Q: What does r²SCAN give for SrZrTaIr2 (I-4m2)?
A: The states at the Fermi level is 0.57 per eV per atom.

Task: estimate the r²SCAN result for tetragonal YZrRh2 (P4/mmm).
Answer: states at the Fermi level 0.72 per eV per atom

Task: estimate the r²SCAN result for trigonal MoMn3Ga2C2 (P3m1).
Answer: states at the Fermi level 0.46 per eV per atom

Task: estimate the r²SCAN result for orthorhombic BaNiZrS3 (Cmcm).
Answer: states at the Fermi level 0.13 per eV per atom